formula  symmetry  method  bulk elastic modulus [GPa]
CaSn(PO<sub>4</sub>)<sub>2</sub>  P-3, trigonal  r2SCAN meta-GGA  60
copper manganese indium telluride (CuMnInTe<sub>3</sub>)  Cm, monoclinic  r²SCAN+rVV10  48
intermetallic V<sub>12</sub>AlSn<sub>3</sub>  Pmmm, orthorhombic  r2SCAN meta-GGA  116
intermetallic Hf<sub>3</sub>TaIn<sub>8</sub>  I4/mmm, tetragonal  DFT (PBEsol)  87